Computed values

non-crystalline Si–N–O (36.4 at.% Si, 18.2 at.% N and 45.5 at.% O), tin substitutional on silicon, mean of the individual site values
functional: r2SCAN
remark: the same calculation in HSE06 failed its lab check in oxides; a learned potential made the glass
trap level E<sub>t</sub> − E<sub>v</sub> (+1/0): -0.35 eV
trap level E<sub>t</sub> − E<sub>v</sub> (0/-1): 2.69 eV
trap level E<sub>t</sub> − E<sub>v</sub> (-1/-2): 2.55 eV
trap level E<sub>t</sub> − E<sub>v</sub> (0/-2): 2.62 eV

Ga2 La1 Mg1 Zn1 in I4̄m2, no. 119
functional: r2SCAN
single-crystal elastic constant C11: 126 GPa
single-crystal elastic constant C12: 37.5 GPa
single-crystal elastic constant C13: 42.0 GPa
single-crystal elastic constant C33: 115 GPa
single-crystal elastic constant C44: 61.4 GPa
single-crystal elastic constant C66: 51.4 GPa